Pd2CuSn4 in R-3m | PBEsol | lowest optical phonon at the zone centre (negative if imaginary): 52.96 cm⁻¹
titanium rhodium germanide (Ti2Rh3Ge) in Cmmm, no. 65 | r²SCAN | field gradient Vzz (Ti): -2.64 ×10²¹ V/m² | field gradient's asymmetry (Ti): 0.27 | quadrupole coupling size (Ti): 15.8 MHz | highest NQR line (Ti): 3.36 MHz | field gradient Vzz (Ge): 3.78 ×10²¹ V/m² | field gradient's asymmetry (Ge): 0.39
YFeO3 in C2/m | r²SCAN+U shifted to the HSE06 gap | refractive index at 589 nm (at 27° from c): 2.10 | refractive index at 589 nm (at 51° from a): 2.11 | refractive index at 589 nm (at 8° from b): 2.15
Ti2Pt2InSb in I-42d, holes | r²SCAN with spin–orbit coupling (remark: The undoped crystal's own electrons and holes change the coefficient by 10 μV/K or more up to 10¹⁸ per cm³ at 600 K and up to 10¹⁹ at 900 K, and the second set's often at heavier doping and lower temperature too. Those values hang on the gap, and on giving electrons and holes the same relaxation time) | Seebeck coefficient at 600 K (doping 1e+18 per cm³): 685 μV/K | Seebeck coefficient at 600 K (doping 1e+19 per cm³): 510 μV/K | Seebeck coefficient at 600 K (doping 1e+20 per cm³): 314 μV/K | Seebeck coefficient at 600 K (doping 1e+21 per cm³): 131 μV/K
TlGaOS in Pca21 | r²SCAN+rVV10 | theoretical least direct gap with spin-orbit coupling: 1.65 eV
lead tin telluride (Pb3SnTe4) in Pm-3m, no. 221, n-type carriers | r²SCAN with spin–orbit coupling (remark: The undoped crystal's own electrons and holes change the coefficient by 10 μV/K or more up to 10¹⁹ per cm³ at 300 K, up to 10¹⁹ at 600 K and up to 10²⁰ at 900 K, and the second set's often at heavier doping and lower temperature too. Those values hang on the overlap, and on giving electrons and holes the same relaxation time. r2SCAN can close a real gap. HSE06 gives these bands no gap) | highest power factor over relaxation time (300 K): 6.6 ×10¹⁰ W/(m K² s) | highest power factor over relaxation time (600 K): 27 ×10¹⁰ W/(m K² s) | highest power factor over relaxation time (900 K): 60 ×10¹⁰ W/(m K² s)
magnesium titanium gallium boride (MgTiGaB3) in P-3m1, no. 164 | r²SCAN | theoretical band gap: 0.00 eV
AgCaNiO6Re in P21, no. 4 | r²SCAN+U | shear modulus: 62 GPa | Young's modulus: 164 GPa
magnesium niobium oxide (Mg3Nb2O8) in C2/m, no. 12, uniaxially strained by -4.5% along [001] | MACE-MPA-0 (machine-learned potential) | lowest optical phonon at the zone centre (negative if imaginary): 111.1 cm⁻¹
yttrium barium silver oxide (YBa2Ag3O6) in P4/mmm, no. 123 | PBEsol | formation energy: -1.69 eV per atom
scandium titanium nitride (Sc4TiN5) in I4/mmm, no. 139 | r²SCAN | plasma energy (a): 4.0 eV | plasma energy (c): 2.4 eV
intermetallic SrIrZn2 in R3m, no. 160 | PBEsol (remark: without LO-TO splitting) | highest zone-center phonon frequency: 233 cm⁻¹